DFT results

Formula, Symmetry, Functional, Remark, Result
K2B4O5(OH)4·H2O, P-1, r2SCAN, -, 24 component of the elastic stiffness tensor in Voigt notation 2.2 GPa; 25 component of the elastic stiffness tensor in Voigt notation -2.3 GPa; 26 component of the elastic stiffness tensor in Voigt notation 3.3 GPa; 34 component of the elastic stiffness tensor in Voigt notation 0.6 GPa; 35 component of the elastic stiffness tensor in Voigt notation -1.0 GPa; 36 component of the elastic stiffness tensor in Voigt notation -0.9 GPa
rhombohedral Ba₂CdB₆O₁₂, R3̄, r2SCAN, -, 15 component of the elastic stiffness tensor in Voigt notation 2.3 GPa
Ba2Ta6O15(SeO3)2, C2/m, r2SCAN, -, 11 component of the elastic stiffness tensor in Voigt notation 267 GPa; 12 component of the elastic stiffness tensor in Voigt notation 109 GPa; 13 component of the elastic stiffness tensor in Voigt notation 110 GPa; 22 component of the elastic stiffness tensor in Voigt notation 217 GPa; 23 component of the elastic stiffness tensor in Voigt notation 87.9 GPa; 33 component of the elastic stiffness tensor in Voigt notation 186 GPa
AgGaO(SO4), C2/c, r2SCAN, -, 11 component of the elastic stiffness tensor in Voigt notation 104 GPa; 12 component of the elastic stiffness tensor in Voigt notation 58.2 GPa; 13 component of the elastic stiffness tensor in Voigt notation 54.5 GPa; 22 component of the elastic stiffness tensor in Voigt notation 200 GPa; 23 component of the elastic stiffness tensor in Voigt notation 85.6 GPa; 33 component of the elastic stiffness tensor in Voigt notation 213 GPa
monoclinic Ba₂BS₆, P2₁/c, r2SCAN+rVV10, -, 44 component of the elastic stiffness tensor in Voigt notation 13.4 GPa; 55 component of the elastic stiffness tensor in Voigt notation 11.8 GPa; 66 component of the elastic stiffness tensor in Voigt notation 11.2 GPa; 15 component of the elastic stiffness tensor in Voigt notation -1.9 GPa; 25 component of the elastic stiffness tensor in Voigt notation -3.5 GPa; 35 component of the elastic stiffness tensor in Voigt notation 3.2 GPa
tetragonal Ni₉Al₂Te, P4/mmm, r2SCAN, -, 11 component of the elastic stiffness tensor in Voigt notation 289 GPa; 12 component of the elastic stiffness tensor in Voigt notation 139 GPa; 13 component of the elastic stiffness tensor in Voigt notation 147 GPa; 33 component of the elastic stiffness tensor in Voigt notation 259 GPa; 44 component of the elastic stiffness tensor in Voigt notation 104 GPa; 66 component of the elastic stiffness tensor in Voigt notation 108 GPa
monoclinic MnB₂S₄O₁₆, P2₁/c, r2SCAN+U, -, 46 component of the elastic stiffness tensor in Voigt notation 9.5 GPa
triclinic Ag₃Ga₄, P1̄, r2SCAN, -, 44 component of the elastic stiffness tensor in Voigt notation 26.3 GPa; 55 component of the elastic stiffness tensor in Voigt notation 12.4 GPa; 66 component of the elastic stiffness tensor in Voigt notation 27.3 GPa; 14 component of the elastic stiffness tensor in Voigt notation 3.0 GPa; 15 component of the elastic stiffness tensor in Voigt notation -0.7 GPa; 16 component of the elastic stiffness tensor in Voigt notation -0.8 GPa
chalcopyrite GaAlP₂, -, r2SCAN, -, 11 component of the elastic stiffness tensor in Voigt notation 140 GPa; 12 component of the elastic stiffness tensor in Voigt notation 64.3 GPa; 13 component of the elastic stiffness tensor in Voigt notation 64.4 GPa; 33 component of the elastic stiffness tensor in Voigt notation 140 GPa; 44 component of the elastic stiffness tensor in Voigt notation 69.6 GPa; 66 component of the elastic stiffness tensor in Voigt notation 69.3 GPa
orthorhombic Fe₃OF₅, Pmn2₁, r2SCAN+U, -, 11 component of the elastic stiffness tensor in Voigt notation 201 GPa; 12 component of the elastic stiffness tensor in Voigt notation 104 GPa; 13 component of the elastic stiffness tensor in Voigt notation 100 GPa; 22 component of the elastic stiffness tensor in Voigt notation 151 GPa; 23 component of the elastic stiffness tensor in Voigt notation 111 GPa; 33 component of the elastic stiffness tensor in Voigt notation 145 GPa
monoclinic Bi(TeO₃)I, P2₁/c, r2SCAN+rVV10, -, 44 component of the elastic stiffness tensor in Voigt notation 28.6 GPa; 55 component of the elastic stiffness tensor in Voigt notation 14.6 GPa; 66 component of the elastic stiffness tensor in Voigt notation 7.1 GPa; 15 component of the elastic stiffness tensor in Voigt notation 1.6 GPa; 25 component of the elastic stiffness tensor in Voigt notation -2.1 GPa; 35 component of the elastic stiffness tensor in Voigt notation -5.1 GPa
monoclinic Y₂MgZrO₆, P2₁/c, r2SCAN, -, 11 component of the elastic stiffness tensor in Voigt notation 286 GPa; 12 component of the elastic stiffness tensor in Voigt notation 116 GPa; 13 component of the elastic stiffness tensor in Voigt notation 100 GPa; 22 component of the elastic stiffness tensor in Voigt notation 323 GPa; 23 component of the elastic stiffness tensor in Voigt notation 120 GPa; 33 component of the elastic stiffness tensor in Voigt notation 186 GPa
trigonal SrHfTeO₆, P3̄1c, r2SCAN, -, 11 component of the elastic stiffness tensor in Voigt notation 228 GPa; 12 component of the elastic stiffness tensor in Voigt notation 113 GPa; 13 component of the elastic stiffness tensor in Voigt notation 53.3 GPa; 33 component of the elastic stiffness tensor in Voigt notation 95.8 GPa; 44 component of the elastic stiffness tensor in Voigt notation 40.7 GPa; 15 component of the elastic stiffness tensor in Voigt notation 14.4 GPa
tetragonal Ni₃RuAl₄, P4/mmm, r2SCAN, -, 11 component of the elastic stiffness tensor in Voigt notation 262 GPa; 12 component of the elastic stiffness tensor in Voigt notation 148 GPa; 13 component of the elastic stiffness tensor in Voigt notation 140 GPa; 33 component of the elastic stiffness tensor in Voigt notation 286 GPa; 44 component of the elastic stiffness tensor in Voigt notation 123 GPa; 66 component of the elastic stiffness tensor in Voigt notation 137 GPa
monoclinic Y₆ZnS₅, C2/m, r2SCAN, -, 46 component of the elastic stiffness tensor in Voigt notation 22.6 GPa
triclinic CuGa₂SeS₃, P1, r2SCAN, -, 11 component of the elastic stiffness tensor in Voigt notation 49.9 GPa; 12 component of the elastic stiffness tensor in Voigt notation 25.1 GPa; 13 component of the elastic stiffness tensor in Voigt notation 43.7 GPa; 22 component of the elastic stiffness tensor in Voigt notation 51.9 GPa; 23 component of the elastic stiffness tensor in Voigt notation 42.0 GPa; 33 component of the elastic stiffness tensor in Voigt notation 66.4 GPa
monoclinic Ca₄CoNi₂C₅, C2/m, r2SCAN, -, 11 component of the elastic stiffness tensor in Voigt notation 141 GPa; 12 component of the elastic stiffness tensor in Voigt notation 31.1 GPa; 13 component of the elastic stiffness tensor in Voigt notation 95.5 GPa; 22 component of the elastic stiffness tensor in Voigt notation 174 GPa; 23 component of the elastic stiffness tensor in Voigt notation 38.4 GPa; 33 component of the elastic stiffness tensor in Voigt notation 116 GPa
rhombohedral Zr₆SnC, R3̄, r2SCAN, -, 11 component of the elastic stiffness tensor in Voigt notation 174 GPa; 12 component of the elastic stiffness tensor in Voigt notation 65.5 GPa; 13 component of the elastic stiffness tensor in Voigt notation 75.8 GPa; 33 component of the elastic stiffness tensor in Voigt notation 194 GPa; 44 component of the elastic stiffness tensor in Voigt notation 50.2 GPa; 14 component of the elastic stiffness tensor in Voigt notation 5.7 GPa
monoclinic MnZrTe₃, P2₁/m, r2SCAN+rVV10, -, 11 component of the elastic stiffness tensor in Voigt notation 91.9 GPa; 12 component of the elastic stiffness tensor in Voigt notation 40.0 GPa; 13 component of the elastic stiffness tensor in Voigt notation 42.6 GPa; 22 component of the elastic stiffness tensor in Voigt notation 105 GPa; 23 component of the elastic stiffness tensor in Voigt notation 35.3 GPa; 33 component of the elastic stiffness tensor in Voigt notation 124 GPa
orthorhombic MgNiAl₃, Pnma, r2SCAN, -, 11 component of the elastic stiffness tensor in Voigt notation 195 GPa; 12 component of the elastic stiffness tensor in Voigt notation 49.1 GPa; 13 component of the elastic stiffness tensor in Voigt notation 51.3 GPa; 22 component of the elastic stiffness tensor in Voigt notation 137 GPa; 23 component of the elastic stiffness tensor in Voigt notation 65.2 GPa; 33 component of the elastic stiffness tensor in Voigt notation 133 GPa
monoclinic MnTiTe₄, C2/m, r2SCAN+rVV10, -, 46 component of the elastic stiffness tensor in Voigt notation -8.0 GPa
C9H9NO2S, P-1, r2SCAN+rVV10, -, 45 component of the elastic stiffness tensor in Voigt notation -3.4 GPa; 46 component of the elastic stiffness tensor in Voigt notation -2.3 GPa; 56 component of the elastic stiffness tensor in Voigt notation -0.4 GPa
tetragonal Ag₆InGa, P4/mmm, r2SCAN, -, 11 component of the elastic stiffness tensor in Voigt notation 110 GPa; 12 component of the elastic stiffness tensor in Voigt notation 80.4 GPa; 13 component of the elastic stiffness tensor in Voigt notation 91.2 GPa; 33 component of the elastic stiffness tensor in Voigt notation 104 GPa; 44 component of the elastic stiffness tensor in Voigt notation 43.8 GPa; 66 component of the elastic stiffness tensor in Voigt notation 30.5 GPa
monoclinic ZnSn₂As₃, Cc, r2SCAN+rVV10, elastically unstable, 44 component of the elastic stiffness tensor in Voigt notation -24.0 GPa; 55 component of the elastic stiffness tensor in Voigt notation 13.3 GPa; 66 component of the elastic stiffness tensor in Voigt notation 17.8 GPa; 15 component of the elastic stiffness tensor in Voigt notation -8.7 GPa; 25 component of the elastic stiffness tensor in Voigt notation -9.7 GPa; 35 component of the elastic stiffness tensor in Voigt notation -4.9 GPa